r²SCAN predicts that cubic YbSiO3 (Pm-3m) has a mean Bader basin volume V_Bader of Yb of 12.5 Å^3, a mean Bader basin volume V_Bader of Si of 2.6 Å^3 and a mean Bader basin volume V_Bader of O of 10.6 Å^3. r²SCAN gives tetragonal La5Au2In (I4/mcm) a mean Bader basin volume V_Bader of La of 27.7 Å^3, a mean Bader basin volume V_Bader of Au of 34.0 Å^3 and a mean Bader basin volume V_Bader of In of 43.0 Å^3. r²SCAN gives orthorhombic Gd2Co2Al (Immm) a mean Bader basin volume V_Bader of Gd of 18.7 Å^3, a mean Bader basin volume V_Bader of Co of 20.7 Å^3 and a mean Bader basin volume V_Bader of Al of 17.3 Å^3. r²SCAN gives orthorhombic MnPd8Zn2 (Immm) a mean Bader basin volume V_Bader of Mn of 10.8 Å^3, a mean Bader basin volume V_Bader of Pd of 16.6 Å^3 and a mean Bader basin volume V_Bader of Zn of 10.8 Å^3. r²SCAN predicts that hexagonal TaNiRh (P63/mmc) has a mean Bader basin volume V_Bader of Ta of 12.7 Å^3, a mean Bader basin volume V_Bader of Ni of 12.4 Å^3 and a mean Bader basin volume V_Bader of Rh of 16.3 Å^3. r²SCAN predicts that cubic PtCuSi (F-43m) has a mean Bader basin volume V_Bader of Pt of 22.3 Å^3, a mean Bader basin volume V_Bader of Cu of 11.8 Å^3 and a mean Bader basin volume V_Bader of Si of 9.7 Å^3. r²SCAN+rVV10 gives rhombohedral SrCaRhGa (R3m) a mean Bader basin volume V_Bader of Sr of 30.5 Å^3, a mean Bader basin volume V_Bader of Ca of 30.9 Å^3, a mean Bader basin volume V_Bader of Rh of 35.3 Å^3 and a mean Bader basin volume V_Bader of Ga of 23.8 Å^3. r²SCAN predicts that ScPt2In (Fm-3m) has a mean Bader basin volume V_Bader of Sc of 9.9 Å^3, a mean Bader basin volume V_Bader of Pt of 22.5 Å^3 and a mean Bader basin volume V_Bader of In of 15.3 Å^3. r²SCAN gives La2Pd2Pt4Si (I4/mmm) a mean Bader basin volume V_Bader of La of 18.9 Å^3, a mean Bader basin volume V_Bader of Pd of 18.4 Å^3, a mean Bader basin volume V_Bader of Pt of 21.8 Å^3 and a mean Bader basin volume V_Bader of Si of 8.5 Å^3. r²SCAN+rVV10 predicts that monoclinic C6H12Cl2MnN4O2 (P21/c) has a mean Bader basin volume V_Bader of Mn of 10.5 Å^3, a mean Bader basin volume V_Bader of C of 10.5 Å^3, a mean Bader basin volume V_Bader of O of 18.4 Å^3, a mean Bader basin volume V_Bader of N of 14.3 Å^3, a mean Bader basin volume V_Bader of H of 4.3 Å^3 and a mean Bader basin volume V_Bader of Cl of 31.8 Å^3. r²SCAN predicts that monoclinic Gd3CoNi (C2/m) has a mean Bader basin volume V_Bader of Gd of 23.4 Å^3, a mean Bader basin volume V_Bader of Co of 25.1 Å^3 and a mean Bader basin volume V_Bader of Ni of 21.2 Å^3. r²SCAN gives triclinic ZrMn11B (P1) a mean Bader basin volume V_Bader of Zr of 15.6 Å^3, a mean Bader basin volume V_Bader of Mn of 13.9 Å^3 and a mean Bader basin volume V_Bader of B of 12.7 Å^3. r²SCAN+rVV10 gives trigonal ZnHfCl6 (P-31c) a mean Bader basin volume V_Bader of Zn of 10.2 Å^3, a mean Bader basin volume V_Bader of Hf of 11.4 Å^3 and a mean Bader basin volume V_Bader of Cl of 29.1 Å^3. r²SCAN gives FeCo3Ga2 (P-3m1) a mean Bader basin volume V_Bader of Fe of 10.6 Å^3, a mean Bader basin volume V_Bader of Co of 11.9 Å^3 and a mean Bader basin volume V_Bader of Ga of 11.6 Å^3. r²SCAN+rVV10 predicts that monoclinic SrRhBi (P21/c) has a mean Bader basin volume V_Bader of Sr of 20.8 Å^3, a mean Bader basin volume V_Bader of Rh of 26.9 Å^3 and a mean Bader basin volume V_Bader of Bi of 33.8 Å^3. r²SCAN predicts that PbU2S5 (P21/c) has a mean Bader basin volume V_Bader of Pb of 24.0 Å^3, a mean Bader basin volume V_Bader of U of 19.1 Å^3 and a mean Bader basin volume V_Bader of S of 24.8 Å^3. r²SCAN+U gives Ce2ICl5 (Pm) a mean Bader basin volume V_Bader of Ce of 19.6 Å^3, a mean Bader basin volume V_Bader of I of 42.1 Å^3 and a mean Bader basin volume V_Bader of Cl of 27.9 Å^3. r²SCAN predicts that monoclinic Sr2(OH)2IBr (Cm) has a mean Bader basin volume V_Bader of Sr of 19.1 Å^3, a mean Bader basin volume V_Bader of O of 18.9 Å^3, a mean Bader basin volume V_Bader of H of 3.4 Å^3, a mean Bader basin volume V_Bader of I of 51.3 Å^3 and a mean Bader basin volume V_Bader of Br of 44.8 Å^3. r²SCAN predicts that trigonal RuIr2 (P-3m1) has a mean Bader basin volume V_Bader of Ru of 12.9 Å^3 and a mean Bader basin volume V_Bader of Ir of 14.5 Å^3. r²SCAN gives monoclinic YSc2ZrN4 (P2/m) a mean Bader basin volume V_Bader of Y of 12.0 Å^3, a mean Bader basin volume V_Bader of Sc of 9.1 Å^3, a mean Bader basin volume V_Bader of Zr of 11.4 Å^3 and a mean Bader basin volume V_Bader of N of 14.2 Å^3. r²SCAN+rVV10 gives triclinic C18H18N4O8S2Zn (P-1) a mean Bader basin volume V_Bader of N of 14.2 Å^3, a mean Bader basin volume V_Bader of H of 3.9 Å^3, a mean Bader basin volume V_Bader of Zn of 9.1 Å^3, a mean Bader basin volume V_Bader of C of 9.0 Å^3, a mean Bader basin volume V_Bader of O of 17.0 Å^3 and a mean Bader basin volume V_Bader of S of 23.7 Å^3. r²SCAN gives trigonal LaAg8In3 (P3m1) a mean Bader basin volume V_Bader of La of 22.2 Å^3, a mean Bader basin volume V_Bader of Ag of 19.4 Å^3 and a mean Bader basin volume V_Bader of In of 23.5 Å^3. r²SCAN predicts that hexagonal Ta4ZnGeC2 (P-6m2) has a mean Bader basin volume V_Bader of Ta of 13.5 Å^3, a mean Bader basin volume V_Bader of Zn of 18.4 Å^3, a mean Bader basin volume V_Bader of Ge of 18.7 Å^3 and a mean Bader basin volume V_Bader of C of 11.2 Å^3. r²SCAN gives La2IrPdC (P4/mmm) a mean Bader basin volume V_Bader of La of 21.7 Å^3, a mean Bader basin volume V_Bader of Ir of 25.1 Å^3, a mean Bader basin volume V_Bader of Pd of 29.1 Å^3 and a mean Bader basin volume V_Bader of C of 11.6 Å^3.